Compound  Symmetry  Case  Theory  Result
Sc3Ni8Cu  R3m  -  r²SCAN  compression modulus 162 GPa
KCuSeBr6  No. 5  -  HSE06  theoretical bandgap 1.88 eV
K2Cd(N3)4  C2/m  -  r²SCAN  formation energy per atom 0.10 eV per atom
BaAg2SiSe3S  No. 1  -  r²SCAN+rVV10  electron effective mass at 3° from [101] 0.17 mₑ; electron effective mass at 3° from [011] 0.25 mₑ; electron effective mass at 5° from [110] 0.39 mₑ
BiMn2Cl8  P-1  -  r²SCAN+U+rVV10  convex hull distance ΔE_hull 58 meV/atom; density 3.37 g cm⁻³; SOC-corrected formation energy -1.220 eV per atom
La8MgAl7O24  No. 221  -  r²SCAN  electronic density of states at the Fermi level N(EF) 0.35 per eV per atom
Cu(IO3)(OH) (basic copper iodate)  No. 62  -  r²SCAN+rVV10  electron DOS mass mde 8.9 mₑ; effective density of states for electrons at T = 300 K 6.7e+20 cm^-3; E(next same-spin CB) − E(lowest CB) 0.00 eV; effective hole mass 9.3 mₑ; mdh* 14 mₑ; effective density of states at the valence band edge at 300 K 1.3e+21 cm^-3
Ca2PdAs  No. 63  -  r²SCAN  net spin moment 0.00 μB/atom
BaPdTe  No. 109  I substituting for Te  DD-RSH-CAM  trap level Et − Ev (0/+1) 1.14 eV; trap depth Ec − Et (0/+1) 0.00 eV
BaSrYBiO6  F-43m  -  r²SCAN  ΔE(VB1–VB2) 0.00 eV
MgZrAuAg  No. 216  -  optB86b-vdW  mean atomic volume 18.6 A^3/atom
MgBi2  No. 12  -  r²SCAN+rVV10  perceptual lightness L* 82; a* -1; CIE b* 1; C* (CIELAB color) 2